Calculated properties

PET-OMAD-S (machine-learned potential) gives B4As3N in #215 an average linear thermal expansion coefficient at 300 K of 4.356 ppm/°C, a Grüneisen γ(300 K) of 0.940, a C_p at 300 K of 132.56 J/(mol K) and a standard entropy at 298.15 K of 112.56 J/(mol K).
GGA-PBEsol gives LaYSn6 in #225 an average linear thermal expansion coefficient at 300 K of 17.90 ppm/°C, a Grüneisen γ(300 K) of 2.150, a C_p at 300 K of 206.16 J/(mol K) and a standard entropy at 298.15 K of 383.12 J/(mol K).
GGA-PBEsol gives NaCl-type strontium monosulfide (SrS) an average linear thermal expansion coefficient at 300 K of 13.37 ppm/°C, a Grüneisen γ(300 K) of 1.449, a C_p at 300 K of 48.10 J/(mol K) and a standard entropy at 298.15 K of 67.94 J/(mol K). Experimentally, it has a linear thermal expansion coefficient of 14 10⁻⁶/K (rock salt, 298 K), a heat capacity of 48.7 J/(mol K) (298 K) and a standard entropy of 16.3 cal/(mol K) (298.15 K, low-temperature calorimetry).
GGA-PBEsol gives half-Heusler ScNiSb in #216 an average linear thermal expansion coefficient at 300 K of 9.752 ppm/°C, a Grüneisen γ(300 K) of 1.598, a C_p at 300 K of 70.65 J/(mol K) and a standard entropy at 298.15 K of 89.58 J/(mol K).
GGA-PBEsol gives Mg6SbAs3 in Cm an average linear thermal expansion coefficient at 300 K of 18.21 ppm/°C, a Grüneisen γ(300 K) of 1.656, a C_p at 300 K of 239.5 J/(mol K) and a standard entropy at 298.15 K of 337.4 J/(mol K).
GGA-PBEsol gives ZnCd3S4 in #215 an average linear thermal expansion coefficient at 300 K of 4.672 ppm/°C, a Grüneisen γ(300 K) of 0.562, a C_p at 300 K of 184.40 J/(mol K) and a standard entropy at 298.15 K of 276.40 J/(mol K).
GGA-PBEsol gives Au2Bi in #227 an average linear thermal expansion coefficient at 300 K of 17.16 ppm/°C, a Grüneisen γ(300 K) of 3.214, a C_p at 300 K of 78.06 J/(mol K) and a standard entropy at 298.15 K of 166.89 J/(mol K).
PET-OMAD-S (machine-learned potential) predicts that CrW in #221 has an average linear thermal expansion coefficient at 300 K of 6.255 ppm/°C, a Grüneisen γ(300 K) of 1.822, a C_p at 300 K of 46.16 J/(mol K) and a standard entropy at 298.15 K of 56.24 J/(mol K).